{"formula": "Rb", "sg": "I4/mmm", "xc": "DFT-PBE", "remark": "doubtful: it includes the strain energy of another functional's geometry", "energy relative to the bcc structure [meV/atom]": 0.23}
{"formula": "hcp K", "sg": "P63/mmc", "xc": "PET-OMAD-S (machine-learned potential)", "energy relative to the bcc structure [meV/atom]": -0.08}